Simulation summary

Mn3Cr5 in Im-3m by r²SCAN => volume of the unit cell (Z = 2) 177.1 Å³
LaCoHf2N4 in Cmcm by r²SCAN => unit cell volume 402.9 Å³, number of formula units Z 4
HfTiSi4 in F222 by PBEsol => volume of the conventional unit cell 355.7 Å³, number of formula units Z 4, volume per atom 14.82 Å³
ZrVN2 in P-6 by PBEsol => volume of the conventional unit cell 130.8 Å³, number of formula units Z 3
HfNbGe2O8 in P-4m2 by PBE => volume of the unit cell 131.2 Å³, number of atoms in the cell 12
HfTi2Nb4Mo in R3m by r²SCAN => unit-cell volume (hexagonal axes, 24 atoms) 428.2 Å³
EuMnSiO4 in P2_12_12_1 by PBE+U => unit-cell volume 396.5 Å³, number of atoms in the cell 28
Mo in Im-3m by B3LYP => cell volume 31.98 Å³, number of atoms in the cell 2
RuOs3 in Imm2 by PBE => unit cell volume 113.2 Å³, number of formula units Z 2
Fr2TlGaCl6 in Fm-3m by PBE0-1/3 => volume of the unit cell (Z = 4) 1299 Å³, volume per atom 32.48 Å³
Th2H2Se3 in Immm by r²SCAN => volume of the conventional unit cell 285.7 Å³, number of formula units Z 2
La6Al2As7 in R-3 by PBE => cell volume (hexagonal axes) 1251 Å³, number of atoms in the cell 45, volume per atom 27.80 Å³
Sb in Pm-3m by r²SCAN => cell volume 29.41 Å³, number of atoms in the cell 1
Zr2AuCu in P4/mmm by HISS+SOC (remark: doubtful: it relaxed to a cell whose proportions differ from the given one's by over 8%) => cell volume V 74.35 Å³, number of atoms in the cell 4, volume per atom 18.59 Å³
kesterite-type Cu2ZnSnS4 by r²SCAN => volume of the unit cell (16 atoms) 317.1 Å³, volume per atom 19.82 Å³
B2 ScCd in Pm-3m by r²SCAN => unit cell volume (Z = 1) 43.68 Å³
CsGaOS in Pmm2 by PBEsol => unit cell volume 91.72 Å³, number of atoms in the cell 4
YBi3Se4 in Pm-3m by PBEsol => conventional cell volume 217.2 Å³, number of formula units Z 1
TiTaW2 in P4mm by EAM (force field) => unit cell volume (Z = 1) 66.67 Å³
NbRhPdPt in I-4m2 by r²SCAN => conventional cell volume (8 atoms) 121.2 Å³
WSI in F-43m by r²SCAN+rVV10 => unit cell volume (Z = 16) 1112 Å³
AgC6F5 in Cmcm by r²SCAN+rVV10 => unit cell volume 602.4 Å³, number of atoms in the cell 48, volume per atom 12.55 Å³
MnZn6Ga6 in C2/m by PBEsol => volume of the conventional unit cell 399.3 Å³, number of atoms in the cell 26
RbLi2AlF6 in Immm by r²SCAN => cell volume V (20 atoms) 256.2 Å³, volume per atom 12.81 Å³
AcZrTa5W3 in P4/nmm by r²SCAN => volume of the unit cell 397.0 Å³, number of atoms in the cell 20
rock-salt AgCl in Fm-3m by vdW-DF2 => volume of the unit cell 190.1 Å³, number of atoms in the cell 8
Sr8Zr2Ta19Fe19Co2Sb21S8 in P3m1 by r²SCAN => unit cell volume (79 atoms) 1530 Å³, volume per atom 19.37 Å³
MnSiO3 in P2_1/c by r²SCAN+U => unit cell volume 460.4 Å³, number of formula units Z 8
TiO2-II by PBE => cell volume V 125.7 Å³, number of formula units Z 4, volume per atom 10.47 Å³
Mn2RhPt in P4/mmm by r²SCAN => conventional cell volume 56.84 Å³, number of formula units Z 1
BiSeI in Pnma by rev-vdW-DF2 => volume of the unit cell (12 atoms) 395.2 Å³, volume per atom 32.93 Å³
Cu4SiS4 in Pnma by r²SCAN => unit-cell volume 592.9 Å³, number of atoms in the cell 36